{"formula": "tetragonal InTe", "xc": "HSE06 with spin–orbit coupling", "undoped thermopower S at 300 K with relaxation time inversely proportional to the DOS [μV K⁻¹]": 61, "undoped thermopower S at 600 K with relaxation time inversely proportional to the DOS [μV K⁻¹]": 85, "undoped thermopower S at 900 K with relaxation time inversely proportional to the DOS [μV K⁻¹]": 77}
{"formula": "La2AgP2O", "sg": "C2/m", "xc": "HSE06 with spin–orbit coupling", "undoped thermopower S at 300 K with relaxation time inversely proportional to the DOS [μV K⁻¹]": -195, "undoped thermopower S at 600 K with relaxation time inversely proportional to the DOS [μV K⁻¹]": 4, "undoped thermopower S at 900 K with relaxation time inversely proportional to the DOS [μV K⁻¹]": 45}
{"formula": "ZnGaSnSb3", "sg": "Imm2", "xc": "r2SCAN with spin–orbit coupling", "remark": "The undoped crystal's own electrons and holes change the coefficient by 10 μV/K or more up to 10¹⁹ per cm³ at 300 K, up to 10²⁰ at 600 K and up to 10²⁰ at 900 K, and the second set's often at heavier doping and lower temperature too. Those values, of which some even have their sign reversed, hang on the gap, and on giving electrons and holes the same relaxation time. r2SCAN can close a real gap", "undoped thermopower S at 300 K with relaxation time inversely proportional to the DOS [μV K⁻¹]": -5, "undoped thermopower S at 600 K with relaxation time inversely proportional to the DOS [μV K⁻¹]": -41, "undoped thermopower S at 900 K with relaxation time inversely proportional to the DOS [μV K⁻¹]": -56}
{"formula": "Ca2As", "sg": "I4/mmm", "xc": "r2SCAN with spin–orbit coupling", "remark": "The undoped crystal's own electrons and holes change the coefficient by 10 μV/K or more up to 10²¹ per cm³ at 300 K, up to 10²¹ at 600 K and up to 10²¹ at 900 K, and the second set's often at heavier doping and lower temperature too. Those values, of which some even have their sign reversed, hang on the overlap, and on giving electrons and holes the same relaxation time. r2SCAN can close a real gap. HSE06 gives these bands a gap of 0.39 eV", "undoped thermopower S at 300 K with relaxation time inversely proportional to the DOS [μV K⁻¹]": -99, "undoped thermopower S at 600 K with relaxation time inversely proportional to the DOS [μV K⁻¹]": -90, "undoped thermopower S at 900 K with relaxation time inversely proportional to the DOS [μV K⁻¹]": -85}
{"formula": "BeSnSb2", "sg": "I-42d", "xc": "r2SCAN with spin–orbit coupling", "remark": "The undoped crystal's own electrons and holes change the coefficient by 10 μV/K or more up to 10¹⁹ per cm³ at 300 K, up to 10¹⁹ at 600 K and up to 10²⁰ at 900 K, and the second set's often at heavier doping and lower temperature too. Those values hang on the gap, and on giving electrons and holes the same relaxation time. r2SCAN usually makes a gap too narrow. HSE06 gives these bands a gap of 0.37 eV", "undoped thermopower S at 300 K with relaxation time inversely proportional to the DOS [μV K⁻¹]": 64, "undoped thermopower S at 600 K with relaxation time inversely proportional to the DOS [μV K⁻¹]": 38, "undoped thermopower S at 900 K with relaxation time inversely proportional to the DOS [μV K⁻¹]": 34}
{"formula": "AsTeSe2", "sg": "P1", "xc": "HSE06 with spin–orbit coupling", "undoped thermopower S at 900 K with relaxation time inversely proportional to the DOS [μV K⁻¹]": -43}
{"formula": "Ag6TeO6", "sg": "R-3", "xc": "r2SCAN with spin–orbit coupling", "remark": "The undoped crystal's own electrons and holes change the coefficient by 10 μV/K or more up to 10¹⁹ per cm³ at 600 K and up to 10²⁰ at 900 K, and the second set's often at heavier doping and lower temperature too. Those values, of which some even have their sign reversed, hang on the gap, and on giving electrons and holes the same relaxation time. r2SCAN usually makes a gap too narrow. HSE06 gives these bands a gap of 1.20 eV", "undoped thermopower S at 300 K with relaxation time inversely proportional to the DOS [μV K⁻¹]": -687, "undoped thermopower S at 600 K with relaxation time inversely proportional to the DOS [μV K⁻¹]": -351, "undoped thermopower S at 900 K with relaxation time inversely proportional to the DOS [μV K⁻¹]": -247}
{"formula": "Ag3Sc(AsO4)2", "sg": "C2/m", "xc": "r2SCAN with spin–orbit coupling", "remark": "The undoped crystal's own electrons and holes change the coefficient by 10 μV/K or more up to 10¹⁸ per cm³ at 900 K, and the second set's often at heavier doping and lower temperature too. Those values hang on the gap, and on giving electrons and holes the same relaxation time. r2SCAN usually makes a gap too narrow. HSE06 gives these bands a gap of 2.61 eV; The holes are so heavy that they may hop rather than move in bands, which the calculation assumes", "undoped thermopower S at 900 K with relaxation time inversely proportional to the DOS [μV K⁻¹]": -743}
{"formula": "3R-MoSe2", "sg": "R3m", "xc": "HSE06 with spin–orbit coupling", "undoped thermopower S at 900 K with relaxation time inversely proportional to the DOS [μV K⁻¹]": 493}
{"formula": "nevskite (BiSe)", "sg": "P-3m1", "xc": "HSE06 with spin–orbit coupling", "undoped thermopower S at 300 K with relaxation time inversely proportional to the DOS [μV K⁻¹]": -48, "undoped thermopower S at 600 K with relaxation time inversely proportional to the DOS [μV K⁻¹]": -60, "undoped thermopower S at 900 K with relaxation time inversely proportional to the DOS [μV K⁻¹]": -52}
{"formula": "Bi2OSe2", "sg": "Cmc21", "xc": "HSE06 with spin–orbit coupling", "undoped thermopower S at 600 K with relaxation time inversely proportional to the DOS [μV K⁻¹]": -630, "undoped thermopower S at 900 K with relaxation time inversely proportional to the DOS [μV K⁻¹]": -433}
{"formula": "wurtzite CdO", "xc": "r2SCAN with spin–orbit coupling", "remark": "The undoped crystal's own electrons and holes change the coefficient by 10 μV/K or more up to 10¹⁹ per cm³ at 300 K, up to 10²⁰ at 600 K and up to 10²⁰ at 900 K, and the second set's often at heavier doping and lower temperature too. Those values, of which some even have their sign reversed, hang on the gap, and on giving electrons and holes the same relaxation time. r2SCAN usually makes a gap too narrow. HSE06 gives these bands a gap of 1.10 eV", "undoped thermopower S at 300 K with relaxation time inversely proportional to the DOS [μV K⁻¹]": -201, "undoped thermopower S at 600 K with relaxation time inversely proportional to the DOS [μV K⁻¹]": -96, "undoped thermopower S at 900 K with relaxation time inversely proportional to the DOS [μV K⁻¹]": -69}
{"formula": "LiBa2Si3", "sg": "Fddd", "xc": "r2SCAN with spin–orbit coupling", "remark": "The undoped crystal's own electrons and holes change the coefficient by 10 μV/K or more up to 10¹⁹ per cm³ at 300 K, up to 10²⁰ at 600 K and up to 10²¹ at 900 K, and the second set's often at heavier doping and lower temperature too. Those values, of which some even have their sign reversed, hang on the gap, and on giving electrons and holes the same relaxation time. r2SCAN usually makes a gap too narrow. HSE06 gives these bands a gap of 0.34 eV", "undoped thermopower S at 300 K with relaxation time inversely proportional to the DOS [μV K⁻¹]": -276, "undoped thermopower S at 600 K with relaxation time inversely proportional to the DOS [μV K⁻¹]": -87}